Within MACE-MPA-0 (machine-learned potential), Na2RuZnC6N6 (space group Fm-3m, no. 225) is found to have a mean atomic volume of 18.9 Å³/atom.
Within PBEsol+DMFT, Ru5Co7 (space group P3m1, no. 156) is found to have a max. long-lived d moment (PM state) of 0.898 μ_B and a largest instantaneous d-shell magnetic moment of 1.673 μ_B.
Within r2SCAN, Sc3Ag2Zn4 (space group C2/m) is found to have a mean atomic volume of 17.8 Å³/atom.
LiBa4Bi3O12 (space group Im-3m, no. 229) (at the lattice parameters of LiBa4Ta3O12) was studied in evGW@r²SCAN, where its computed band-gap energy equals 2.87 eV.
Within r²SCAN+rVV10 with HSE06 band edges, the V_{As} defect in chalcopyrite MgSnAs2 is found to have an emission bandwidth at 300 K for hole capture by a center of charge -1 of 0.26 eV.
Eu7Cl2F12 (space group P-6, no. 174) (evaluated at temperature T = 300 K) was studied in r2SCAN, where its median free path of the heat carriers equals 15 nm, its median heat-carrier speed equals 2.1 km/s and its median relaxation time of heat-carrying phonons equals 6.5 ps.
The Ge_{Ti} defect in TiGe2O6 (space group C2/c, no. 15) was studied in r²SCAN with HSE06 band edges (remark: further charges may be stable), where its zero-phonon line for electron capture in charge state +1 equals 4.13 eV, its relaxation energy for electron capture in charge state +1 equals 1.38 eV, its average phonon energy ⟨ħω⟩ for electron trapping at a defect of charge +1 equals 53 meV, its lower bound to the Huang-Rhys S factor for electron capture at a centre in charge state +1 equals 26.1, its classical NMP barrier (e⁻ capture, initial charge state +1) equals 1.38 eV and its emission peak energy for radiative electron capture in charge state +1 equals 2.75 eV.
Within r2SCAN, La3Mg7In4 (space group C2/m, no. 12) is found to have a mean atomic volume of 26.4 Å³/atom.
SrSnSiO5 (space group C2/c, no. 15) was studied in r2SCAN, where its magnetic moment per atom equals 0.00 Bohr magnetons per atom.
Within r2SCAN, Pt2CoGe (space group Fmmm, no. 69) is found to have a plasma frequency of 1.54 eV, a square root of the mean-square Fermi velocity of 2.50 ×10⁵ m/s, a ρλ of 57.8 ×10⁻¹⁶ Ω m², a smallest principal plasma frequency of 1.14 eV, a largest intraband plasma frequency of 1.74 eV and a resistivity scaling figure of merit ρλ for the best axis of 46.2 ×10⁻¹⁶ Ω m².
BaPdIrO6 (space group P312, no. 149) was studied in r2SCAN, where its root-mean-square displacement of barium along the c axis at 298 K equals 0.078 Å, its rms thermal displacement of Ba atoms normal to the c axis at 298 K equals 0.106 Å, its root-mean-square displacement of palladium along the c axis at 298 K equals 0.082 Å, its rms thermal displacement of Pd atoms normal to the c axis at 298 K equals 0.067 Å, its root-mean-square displacement of iridium along the c axis at 298 K equals 0.082 Å and its rms thermal displacement of Ir atoms normal to the c axis at 298 K equals 0.066 Å.
Within r2SCAN, LaNiBi (space group F-43m) is found to have a K/G of 1.91, a longitudinal elastic wave velocity (vl) of 3.81 km/s, a transverse elastic wave velocity vt of 2.12 km/s, an average elastic wave velocity vm of 2.36 km/s, a θ_Debye of 240 K and a κph,min of 0.52 W/(m K).
Pd8Ga2Bi (space group C2/m, no. 12) was studied in PBEsol, where its E_f equals -0.43 eV per atom.
KCu2(SO4)2(OH)2 (space group C2/m, no. 12) was studied in r2SCAN, where its EFG Vzz (S) equals 3.27 ×10²¹ V/m², its quadrupole asymmetry parameter for sulfur equals 0.65, its S NQCC (absolute value) equals 5.49 MHz and its highest NQR transition frequency for S equals 2.93 MHz.
As measured, the interface of Si with AlN has a valence band offset of 2.8 eV (in size, film, XPS) and a conduction band offset of 2.3 eV (AlN's edge is the higher, film, evaluated from XPS band alignment). a film of cubic Si(110) on hexagonal AlN(11-20) was studied in r²SCAN+rVV10 with HSE06 band edges, where its ΔEv (film relative to the substrate) equals 2.91 eV and its ΔEc (film relative to the substrate) equals -1.62 eV.
V3Ni2Rh3 (space group Immm, no. 71) was studied in r2SCAN, where its fractional change in magnetic moment per fractional change in volume equals 4.55 and its K equals 231 GPa.